Calculated properties

Within r2SCAN, VY$_3$Li$_3$S$_8$ (space group R-3m, No. 166) is found to have an electron density of states mass of 7.7 m_e, an effective density of conduction states at 300 K of 5.4e+20 per cm³, a distance to the next conduction band of its spin of 0.00 eV, a hole mass of 20 m_e, a hole density of states mass of 9.1 m_e and an effective density of valence states at 300 K of 6.9e+20 per cm³.